DFT results

Q: What does DFT-r2SCAN give for Hf2 O6 Th1 (P2_1/c, monoclinic)?
A: The cell volume V is 229.9 Å³ and the number of atoms in the cell is 18.

Task: estimate the MACE-MPA-0 (machine-learned potential) result for H1 K1 Na1 P1 (P3m1, trigonal).
Answer: cell volume V (4 atoms) 91.65 Å³

Task: estimate the DFT-PBE result for hafnium(IV) nitride (Hf3N4) (Cmmm, orthorhombic).
Answer: cell volume V 184.5 Å³, number of formula units Z 2 and volume per atom 13.18 Å³

Task: estimate the r2SCAN+rVV10 result for Bi1 Ge1 O5 Sn1 (Pnn2, orthorhombic).
Answer: cell volume V 822.4 Å³ and number of atoms in the cell 64

Task: estimate the PBEsol+U result for hafnium orthosilicate (HfSiO4) (Cmmm, orthorhombic).
Answer: cell volume V 121.8 Å³ and number of formula units Z 2

Q: What does r2SCAN+rVV10 give for zinc pyroarsenate (Zn2As2O7) (C2/m, monoclinic)?
A: The cell volume V (Z = 2) is 258.5 Å³.

Q: What does DFT-PBE give for A15 Ta3Au (Pm-3n, cubic)?
A: The cell volume V is 143.6 Å³, the number of formula units Z is 2 and the volume per atom is 17.95 Å³.

Q: What does BEEF-vdW give for Al6AsP2Sb3 (C2/m)?
A: The cell volume V is 488.4 Å³ and the number of formula units Z is 2.